crystal, space group, functional, remark, result
monoclinic LuAlO3, P21/m, MACE-MPA-0 (machine-learned potential), -, volume of the unit cell (10 atoms) 130.1 Å³
rhombohedral LiThNSe, R-3m, r²SCAN+SOC, -, "volume of the unit cell (hexagonal axes, Z = 6) 458.5 Å³"
tetragonal Ni5Rh4Pt, I41/a, r²SCAN, -, volume of the unit cell 503.6 Å³; number of atoms in the cell 40; volume per atom 12.59 Å³
CsBa2PCl2, P-6m2, LAK, -, volume of the unit cell 226.7 Å³; number of atoms in the cell 6
ZrReSi, P-62m, GGA-PBE, -, volume of the unit cell 145.5 Å³; number of formula units Z 3
orthorhombic NiAuSn8, C222, MACE-MPA-0 (machine-learned potential), -, volume of the unit cell (Z = 2) 494.3 Å³; volume per atom 24.71 Å³
cubic Mn2OsSi, F-43m, GGA-PBEsol, not the ground state, volume of the unit cell 189.0 Å³; number of atoms in the cell 16
LiCdAlP2, I212121, r²SCAN, -, volume of the unit cell (20 atoms) 388.0 Å³; volume per atom 19.40 Å³
MnP-type PtGe, Pnma, "PET-OMat (a learned potential that was trained on PBE), at its own relaxed structure and not DFT's", -, volume of the unit cell 134.6 Å³; number of atoms in the cell 8
rhombohedral NaTiNCl, R3m, GGA-PBEsol, -, volume of the unit cell (hexagonal axes) 174.9 Å³; number of atoms in the cell 12
orthorhombic CdSeO3, Pnma, GGA-PBEsol, -, volume of the unit cell 268.4 Å³; number of atoms in the cell 20
tetragonal CdMg4O5, I-4m2, GGA-PBEsol, -, volume of the unit cell 254.2 Å³; number of formula units Z 2
TiTa7, P2/m, r²SCAN, -, volume of the unit cell 143.9 Å³; number of formula units Z 1
hexagonal CsBrCl2, P63/mmc, HSE, -, volume of the unit cell 415.3 Å³; number of atoms in the cell 8
SnSb, R3m, r²SCAN+rVV10, -, volume of the unit cell (hexagonal axes) 414.9 Å³; number of formula units Z 6
monoclinic SnSi3, Cm, TM, -, volume of the unit cell 184.5 Å³; number of formula units Z 2
Cs2AuBi, Cmcm, OFR2, -, volume of the unit cell (Z = 4) 676.5 Å³; volume per atom 42.28 Å³
CeRh3B, Pm-3m, GGA-PBEsol, -, volume of the unit cell (Z = 1) 72.92 Å³; volume per atom 14.58 Å³
orthorhombic Na6CS, Pmmm, GGA-PBEsol, -, volume of the unit cell (Z = 1) 210.2 Å³
CsNO2, Cmcm, r²SCAN+rVV10, -, volume of the unit cell (16 atoms) 313.6 Å³; volume per atom 19.60 Å³
Y2Cr4Al3C3, C2/c, r²SCAN, -, volume of the unit cell 662.9 Å³; number of atoms in the cell 48; volume per atom 13.81 Å³
cubic Ba3Sr, Fm-3m, PET-OMat-S (machine-learned potential), -, volume of the unit cell (16 atoms) 976.5 Å³; volume per atom 61.03 Å³
monoclinic CI3F3Si, C2/m, r²SCAN+D3(BJ), -, volume of the unit cell 937.5 Å³; number of formula units Z 4; volume per atom 29.30 Å³
cubic perovskite KMgF3, -, PET-OMAD-S (machine-learned potential), -, volume of the unit cell (5 atoms) 63.59 Å³
monoclinic Fr5Br2I3, C2/m, r²SCAN, -, volume of the unit cell 1162 Å³; number of atoms in the cell 20; volume per atom 58.12 Å³
TaPt, Pmma, GGA-PBEsol, -, volume of the unit cell (12 atoms) 190.8 Å³
monoclinic Sm2MnFeO6, P21/c, r²SCAN+U, -, volume of the unit cell 234.2 Å³; number of atoms in the cell 20
Au2Ag3, Immm, LDA, -, volume of the unit cell 162.5 Å³; number of atoms in the cell 10
trigonal Nb2WReS8, P3m1, PBE+D3(BJ), -, volume of the unit cell 214.8 Å³; number of formula units Z 1
orthorhombic KTlBr4, Pnma, r²SCAN+rVV10, -, volume of the unit cell 887.5 Å³; number of formula units Z 4; volume per atom 36.98 Å³
orthorhombic MnHf8Te6, Pmmn, r²SCAN+rVV10, -, volume of the unit cell (Z = 2) 743.1 Å³
VNi2Si2, I4/mmm, PET-OMat-S (machine-learned potential), -, volume of the unit cell 124.4 Å³; number of formula units Z 2; volume per atom 12.44 Å³